Calculated properties

With r2SCAN, we obtain for S in the Cu matrix (T = 500 K) a free energy of grain boundary segregation of -0.983 eV, a GB segregation energy at the energetically preferred site of -1.27 eV and a lattice volume expansion per solute atom of 3.91 Å³.
Calculations on V in Ir at 850 K with r2SCAN yield a free energy of grain boundary segregation of -0.155 eV, a GB segregation energy at the energetically preferred site of -0.248 eV and a lattice volume expansion per solute atom of -1.457 Å³.
With r2SCAN, we obtain for Ba in the Cu matrix (T = 600 K) a free energy of grain boundary segregation of -2.27 eV, a GB segregation energy at the energetically preferred site of -2.83 eV and a lattice volume expansion per solute atom of 25.4 Å³.